We ran r2SCAN with spin–orbit coupling on electrons in LiSrB3S6 in Cc and found that its highest power factor over relaxation time (300 K) is 7.3 ×10¹⁰ W/(m K² s), its highest power factor over relaxation time (600 K) is 6.5 ×10¹⁰ W/(m K² s) and its highest power factor over relaxation time (900 K) is 6.2 ×10¹⁰ W/(m K² s).
When trigonal AlGa$_3$PAs$_3$ in P3m1, #156 (-1% equibiaxial strain in (10$\bar{1}$0)) is calculated with r2SCAN+D3(BJ), the hole mass (harmonic mean over directions) is 0.225 m_e.
We ran r2SCAN on triclinic Nb$_3$GaBi$_6$O$_{18}$ in P1, #1 and found that its elastic constant (C44) is 50.7 GPa, its elastic constant (C55) is 59.5 GPa, its elastic constant (C66) is 43.8 GPa, its elastic constant (C14) is -6.1 GPa, its elastic constant (C15) is -5.4 GPa and its elastic constant (C16) is 4.8 GPa.
We ran r2SCAN on BaNb2O3(PO4)2 in R-3m and found that its mean Bader charge (Ba) is 1.72 e, its mean Bader charge (Nb) is 2.98 e, its mean Bader charge (P) is 3.89 e and its mean Bader charge (O) is -1.41 e.
We ran PET-OMAD-S (machine-learned potential) on trigonal AlIn$_3$As$_2$Sb$_2$ in P3m1, #156 (uniaxial ε_[0001] = +2%, ε$_⊥$ = 0) and found that its lowest optical phonon at the zone centre (negative if imaginary) is 28.45 cm⁻¹.
We ran HSE06 on an O vacancy defect ($\mathrm{v_{O}}$) in hafnon (HfSiO$_4$) and found that its zero phonon line (electron capture at charge +1) is 4.16 eV, its relaxation energy (electron capture at charge +1) is 1.43 eV, its mean phonon energy (electron capture at charge +1) is 70 meV, its lower bound on the Huang Rhys factor (electron capture at charge +1) is 20.4, its classical barrier to nonradiative capture (electron capture at charge +1) is 1.30 eV and its emission peak if radiative (electron capture at charge +1) is 2.73 eV.
We ran r2SCAN+rVV10 with HSE06 band edges on Te-site F ($\mathrm{F_{Te}}$) in orthorhombic ordered CdTe$_{0.75}$Se$_{0.25}$ in Pmm2, #25 (growth environment most conducive to this defect, lattice site 1c (0.5, 0, 0.26)) and found that its formation energy with Fermi level at valence band top (charge +1) is 0.39 eV and its formation energy with Fermi level at valence band top (charge -1) is 2.66 eV.
When the (001) facet of tetragonal Ni$_2$Ta in I4/mmm, #139 (nonmagnetic calculation) is calculated with PBEsol, the surface energy is 2.77 J/m2.